r²SCAN gives orthorhombic MgBeTe₂ [No. 31] a powder d of 7.99 pm/V, a largest d with pump and harmonic polarised alike of 12.3 pm/V and a Miller ratio of 0.066 pm/V. r²SCAN+rVV10 predicts that orthorhombic Ba₂NiZrS₅ [No. 36] has a mean phonon frequency (Ba) of 93 cm-1, a mean phonon frequency (Ni) of 166 cm-1, a mean phonon frequency (Zr) of 141 cm-1 and a mean phonon frequency (S) of 225 cm-1. r²SCAN predicts that orthorhombic SrSi₂O₅ [No. 64] has an elastic constant (C44) of 45.6 GPa, an elastic constant (C55) of 50.7 GPa and an elastic constant (C66) of 99.9 GPa. r²SCAN+rVV10 gives CrSbSe4 [C2/m] a rms displacement at 298 K (Cr, a) of 0.105 Å, a rms displacement at 298 K (Cr, b) of 0.084 Å, a rms displacement at 298 K (Cr, c) of 0.080 Å, a rms displacement at 298 K (Sb, a) of 0.116 Å, a rms displacement at 298 K (Sb, b) of 0.084 Å and a rms displacement at 298 K (Sb, c) of 0.084 Å.